First-principles data

At the RPA on RPBE's orbitals, for r2SCAN's lowest face level, Mg2HfZr2 [#139] shows a surface energy γ (RPA) of 0.85 J/m^2.